First-principles data

Task: estimate the DFT (r2SCAN) result for orthorhombic Pt2IrTeSe5 in Pnma.
Answer: net magnetic moment 0.00 μB/formula unit

Q: What does DFT (r2SCAN) give for rhombohedral Mn2Pd4InAs in R-3m (remark: another spin order may be lower)?
A: The total magnetic moment is 9.05 μB per formula unit.

Q: What does r²SCAN+rVV10 give for hexagonal WO3 in P-62m?
A: The net magnetic moment is 0.00 μB per formula unit.

Task: estimate the r²SCAN+rVV10 result for tetragonal Cd2SeS in I-42d.
Answer: total magnetization 0.00 μB per formula unit

Q: What does DFT (r2SCAN) give for tetragonal LuCoF6 in P42/mcm (remark: another spin order may be lower)?
A: The magnetic moment is 4.0 μB/formula unit.

Task: estimate the DFT (r2SCAN) result for orthorhombic Li3Mg2NbO6 in Fddd.
Answer: net moment 0.00 μB/formula unit

Q: What does DFT (r2SCAN) give for orthorhombic BaAu2SnSe4 in I222?
A: The magnetic moment is 0.00 μB per formula unit.

Task: estimate the B3LYP result for monoclinic Bi3FeMo2O12 in C2/c (remark: in its own antiferromagnetic order).
Answer: total magnetic moment 0.00 μB per formula unit

Q: What does r²SCAN+U give for monoclinic Ac2NiCrO6 in C2/m?
A: The total magnetic moment is 4.0 μB per formula unit.

Q: What does DFT (r2SCAN) give for Na2Fe2OSe2 in I4/mmm?
A: The M_tot per f.u. is 0.00 Bohr magnetons.

Task: estimate the r²SCAN+U result for monoclinic Li3Ni2Al3O8 in C2/m.
Answer: net magnetic moment 0.00 μB/formula unit

Task: estimate the DFT (r2SCAN) result for hexagonal CaTb4Si3O13 in P63 (remark: 4f moments left out).
Answer: total spin moment 0.00 μB per formula unit

Task: estimate the r²SCAN+rVV10 result for monoclinic VO(AsO4) in C2.
Answer: total magnetic moment per formula unit 0.00 μB

Task: estimate the DFT (PBE) result for ScB2C4 in Pmc21.
Answer: total spin moment 0.00 μB per formula unit

Task: estimate the DFT (r2SCAN) result for calcite-type InBO3 in R-3c.
Answer: magnetic moment per formula unit 0.00 μB

Task: estimate the r²SCAN+rVV10 result for Ge2S3F2 in C2/c.
Answer: net moment 0.00 μB/formula unit

Task: estimate the r²SCAN+rVV10 result for Ti4Hg2N in Fd-3m (remark: the magnetic order is undecided).
Answer: total spin moment 0.00 μB per formula unit

Q: What does DFT (PBEsol) give for tetragonal Pr2Fe2O3Se2 in I4/mmm (remark: other calculations of this phase find no net moment)?
A: The magnetic moment is 10.72 μB per formula unit.

Task: estimate the BEEF-vdW result for orthorhombic UFeS3 in Cmcm (remark: another spin order may be lower).
Answer: net magnetic moment 2.0 μB per formula unit

Q: What does DFT (r2SCAN) give for tetragonal Ru8Ir in I4/mmm?
A: The total magnetic moment is 7.67 μB per formula unit.

Q: What does DFT (r2SCAN) give for K2Tc3Se6 in C2/c?
A: The magnetic moment is 0.00 μB/formula unit.

Task: estimate the DFT (r2SCAN) result for rhombohedral CsAsF6 in R-3.
Answer: magnetic moment per formula unit 0.00 μB

Q: What does r²SCAN+rVV10 give for tetragonal SrPd4Al8 in I4/mmm?
A: The total spin moment is 0.00 μB per formula unit.

Q: What does DFT (r2SCAN) give for monoclinic LaAgRu4O12 in C2/m?
A: The magnetic moment is 0.00 μB/formula unit.

Task: estimate the hybrid DFT (HSE06) result for monoclinic NaLi2Fe3O6 in C2/m (remark: other calculations of this phase find no net moment).
Answer: net moment 15.0 μB/formula unit

Q: What does LAK give for tetragonal MnGaAl in P42/mmc (remark: other calculations of this phase find no net moment)?
A: The magnetic moment is 2.06 μB per formula unit.

Q: What does revPBE give for hexagonal Ti2Ga in P63/mmc?
A: The magnetic moment per formula unit is 0.00 μB.

Q: What does DFT (r2SCAN) give for orthorhombic DyCoGa in Pnma (remark: 4f moments left out)?
A: The net moment per formula unit is 0.00 μB.

Task: estimate the DFT (r2SCAN) result for cubic Rb2RhInH6 in Fm-3m.
Answer: net moment per formula unit 0.00 μB

Q: What does r²SCAN+U give for tetragonal CsW2O6 in I41/amd?
A: The total spin moment is 1.00 μB/formula unit.

Task: estimate the DFT (r2SCAN) result for orthorhombic VCo2Ru in Cmcm.
Answer: magnetic moment per formula unit 0.00 μB

Task: estimate the DFT (r2SCAN) result for trigonal PdCo2PtSn2 in P3m1 (remark: another spin order may be lower).
Answer: total magnetic moment 3.00 μB/formula unit